DFT results

YbPtIn in P-62m by r2SCAN => intraband plasma frequency 2.83 eV, root-mean-square Fermi velocity 2.72 ×10⁵ m/s, electrical resistivity times electron MFP 18.9 ×10⁻¹⁶ Ω m², lowest Drude plasma frequency 2.52 eV, largest principal value of ω_p 3.38 eV, electrical resistivity times electron mean free path (ρ·λ) for transport along the best axis 14.8 ×10⁻¹⁶ Ω m²
Ta2CoRu5 in I4/mmm, at p = 3 GPa by MACE-MPA-0 (machine-learned potential) => volume per atom 14.4 A^3/atom
BaMg2Au4Al in R-3m by r2SCAN => ρλ along the worst axis 33.0 ×10⁻¹⁶ Ω m²
Ti3Mg5 in Pmmm by LDA+SOC => DOS within ~0.2 eV of E_F 1.171 states/eV per atom, highest spin magnetic moment among all atomic sites 0.231 μ_B, maximum absolute local orbital moment 0.003 μ_B
Ca0.5Sr0.5SnO3–Pb0.5Sr0.5ZrO3 heterointerface, strained to NdScO3 (001) by a dielectric-dependent hybrid + spin-orbit coupling (remark: this method failed a lab check: barrier for electrons) => ΔE_c (second layer relative to the first layer) 1.18 eV
Mg2LaPtGa in I4mm by HSE06 => DOS within ~0.2 eV of E_F 0.448 states/eV per atom
Rb3Ac3PuO8 in R-3m by r2SCAN => calculated minimum vertical gap between the valence and conduction bands 1.32 eV
Ta2FePd in P4/mmm by r²SCAN + spin-orbit coupling => Ta orbital moment for magnetization along the c axis 0.003 μ_B, Fe orbital moment for magnetization along the c axis 0.058 μ_B, Pd orbital moment for magnetization along the c axis -0.006 μ_B, iron orbital moment m_orb for S ∥ a 0.048 μ_B, palladium orbital moment m_orb for S ∥ a 0.007 μ_B
PbBi in P4/nmm by optB86b-vdW => crystallographic density D_x 10.83 g/cm3, DOS at the Fermi level 0.49 per eV per atom
CsAgCu2Se2 in C2/m by r²SCAN+rVV10 => VB1–VB2 splitting 0.11 eV
Zn2OS in I-42d by r2SCAN => ε(0) 9.6
Zr2(PO4)3 in Pbcn by r2SCAN => mean Bader charge on zirconium atoms 2.83 e, mean Bader charge on phosphorus atoms 3.92 e, mean Bader charge on oxygen atoms -1.45 e
Hg(IO3)2 in P21, electrons by HSE06 + spin-orbit coupling => S (600 K, doping 1e+18 cm⁻³) -670 μV/K, S (600 K, doping 1e+19 cm⁻³) -472 μV/K, S (600 K, doping 1e+20 cm⁻³) -278 μV/K, S (600 K, doping 1e+21 cm⁻³) -108 μV/K
BaPtSb2 in Cmcm by r²SCAN+rVV10 => optical dielectric constant (real part, 633 nm) 1.2, imaginary dielectric function ε_2(633 nm) 15
Sr2Ir2Ge in C2/c by r2SCAN => calculated E_gap 0.00 eV
ordered Hf0.5Zr0.5O2 in Pc, La_Hf-Si_Hf pair, ordered arrangement of the alloy atoms by HSE06 (remark: some electrons of La_Hf–Si_Hf(-3) may be the host's own; shallow levels aren't counted) => lowest charge at which the defect is stable -3 e
RbAuI6 in P-1 by r²SCAN+rVV10 => compression modulus 11 GPa
Al2S3 in Cmc21 by optB88-vdW => electron effective mass 0.59 m₀
Ta4Ru5Zn in P4/mmm by HSE12 => calculated E_gap 0.00 eV
CrFe3Ni12 in P4/mmm by r²SCAN + spin-orbit coupling => magnetocrystalline anisotropy coefficient 0.15 MJ/m³, anisotropy energy E_ani 0.010 meV per magnetic atom, magnetic anisotropy field H_K 0.28 T, magnetic hardness parameter κ 0.32, theoretical limit of the magnetic energy product (BH)_max 240 kJ/m³, spin-only saturation magnetization μ₀M_s 1.36 T
RuRh6Pt in P4/mmm by r2SCAN => ε″ (interband, 3 eV) 17, ε″ (interband, 5 eV) 3.9
YScNiZn in F-43m by r2SCAN => compression modulus 85 GPa
SrS3 in P-421m, electrons by r²SCAN + spin-orbit coupling => S (300 K, doping 1e+18 cm⁻³) -528 μV/K, S (300 K, doping 1e+19 cm⁻³) -332 μV/K, S (300 K, doping 1e+20 cm⁻³) -162 μV/K, S (300 K, doping 1e+21 cm⁻³) -79 μV/K
Ag2Sb3S6 in C2/m by r2SCAN => V_zz at the Ag nucleus 2.02 ×10²¹ V/m², EFG asymmetry parameter η at the Ag site 0.22
Au2PdGa in P4/mmm by r2SCAN => magnitude of e²qQ/h at the Ga site 5.85 MHz, highest ν_NQR(Ga) 2.93 MHz
C8H20Cl3NPd in Immm by r²SCAN+rVV10 => electron effective mass along a 7.2 m₀, conduction-band effective mass along b 49 m₀
La2Cu2O5 in C2/m, at a temperature of 600 K by r2SCAN => phonon thermal conductivity in the a direction inside one 100 nm grain 1.9 W/m·K, lattice thermal conductivity along the b axis within a single 100 nm grain 2.6 W/m·K, lattice thermal conductivity along the c axis within a single 100 nm grain 2.0 W/m·K
In2Ga2AsBi3 in Pmm2 by r²SCAN+D4+SOC => DOS within ~0.2 eV of E_F 0.104 states/eV per atom
AgZnIn in P3m1 by r2SCAN => Ag 4d contribution to N(E_F) in states per eV per Ag atom 0.048, Zn 3d contribution to N(E_F) in states per eV per Zn atom 0.007, In 5s contribution to N(E_F) in states per eV per In atom 0.11, In 5p contribution to N(E_F) in states per eV per In atom 0.36
Ca2Mg2GeSi in P-6m2 by r2SCAN => ρλ along the worst axis 78.5 ×10⁻¹⁶ Ω m²
CaRhPtGa2 in I-4m2 by r2SCAN => perceptual lightness L* 81, CIELAB a* (+ red, − green) -2, CIE b* 6, CIELAB chroma C* 7
Zr3AsTe3 in Cm by r²SCAN+rVV10 => crystallographic density D_x 6.62 g/cm3, energy above the convex hull of competing phases 79 meV atom⁻¹, cohesive energy (E_coh) 5.15 eV/atom, DOS at the Fermi level 0.45 per eV per atom